Compound & Symmetry & Case & Functional & Remark & Result \\
\hline
monoclinic strontium magnesium arsenide (Sr$_3$Mg$_2$As$_4$) & No. 12 & - & r2SCAN+rVV10 & - & elastic tensor component C$_{46}$ 4.5 GPa \\
triclinic C$_{13}$H$_{11}$NO$_5$ & No. 2 & - & r2SCAN+rVV10 & - & m$_e$* 7.20 m_0 \\
tetragonal Lu-Pd-In compound Lu$_2$Pd$_2$In & No. 127 & - & r²SCAN & - & E$_{form}$ -0.91 eV per atom \\
K2Sn2Se3 & Pmmn & - & rev-vdW-DF2 & - & cell volume per atom 33.6 Å³/atom \\
monoclinic La-Ir-Pd compound La$_8$IrPd$_2$ & No. 12 & - & r²SCAN & - & elastic tensor component C$_{44}$ 20.9 GPa; elastic tensor component C$_{55}$ 14.4 GPa; elastic tensor component C$_{66}$ 15.1 GPa; elastic tensor component C$_{15}$ -2.7 GPa; elastic tensor component C$_{25}$ -2.7 GPa; elastic tensor component C$_{35}$ 0.1 GPa \\
cubic Cu-Co compound Cu$_7$Co & No. 225 & lattice parameters set to Rh$_7$Co values & PBEsol+DMFT & - & highest long-lived on-site d-electron moment in the paramagnetic (PM) phase 1.771 μ_B; largest unscreened (instantaneous) d-shell local moment 1.913 μ_B \\
monoclinic strontium hafnium oxide (Sr$_2$Hf$_3$O$_8$) & No. 12 & Nb-for-Hf substitution, Wyckoff position 4h (0, 0.26, 0.5) & r2SCAN with HSE06 band edges & - & number of unpaired spins in charge state +1 0.00; number of unpaired spins in charge state 0 1; number of unpaired spins in charge state -1 2; number of unpaired spins in charge state -2 3 \\
gold(111) [Fm$\bar{3}$m] grown on gallium(001) [Cmce] & - & - & r2SCAN+rVV10 & - & work of separation 1.83 J/m2; minimum atom–atom distance between film and substrate 2.49 Å; work function of the film minus that of the substrate 1.06 eV \\
C8H6CdClN3O3S & P21 & p-type transport & r2SCAN + SOC & - & thermopower at 600 K for a doping level of 1e+18 cm⁻³ 723 μV K⁻¹; thermopower at 600 K for a doping level of 1e+19 cm⁻³ 524 μV K⁻¹; thermopower at 600 K for a doping level of 1e+20 cm⁻³ 326 μV K⁻¹; thermopower at 600 K for a doping level of 1e+21 cm⁻³ 126 μV K⁻¹ \\
hexagonal yttrium zinc phosphide (YZn$_3$P$_3$) & No. 194 & - & SevenNet-0 (machine-learned potential) & - & cell volume per atom 19.7 Å³/atom \\
tetragonal Sc-Ti-Zn compound Sc$_2$TiZn & No. 123 & - & r²SCAN & - & perceptual lightness L* 76; redness (a*) -1; CIELAB yellow-blue coordinate b* 4; CIELAB chroma 4 \\
orthorhombic La-Ni-Cu compound La$_3$Ni$_3$Cu & No. 63 & - & r²SCAN & - & elastic tensor component C$_{11}$ 106 GPa; elastic tensor component C$_{12}$ 67.5 GPa; elastic tensor component C$_{13}$ 61.9 GPa; elastic tensor component C$_{22}$ 83.9 GPa; elastic tensor component C$_{23}$ 69.8 GPa; elastic tensor component C$_{33}$ 78.9 GPa \\
tetragonal Ag-In-Ga compound Ag$_9$InGa$_2$ & No. 123 & - & r²SCAN & - & E$_{form}$ 0.00 eV per atom \\
orthorhombic lithium magnesium bromide (Li$_2$MgBr$_4$) & No. 65 & Br vacancy, 4g (0.26, 0, 0) & HSE & further charges may be stable & (+/-) transition level above the valence band 4.50 eV; (+/-) transition level below the conduction band 1.31 eV \\
CaAl2Si2-type BaCd$_2$As$_2$ & - & In-for-Cd substitution & HSE & - & (+/0) donor level above the valence band 0.98 eV; (+/0) donor level below the conduction band 0.00 eV \\
C16H12I2N4 & P21/c & - & r2SCAN+rVV10 shifted to the HSE06 gap & - & calculated absorption onset relative to the band gap 0.02 eV; 589 nm absorption coefficient due to k-conserving transitions 0.00 per μm; ideal solar conversion efficiency of a 0.5 micron thick PV cell without phonon-assisted absorption 14.8 % \\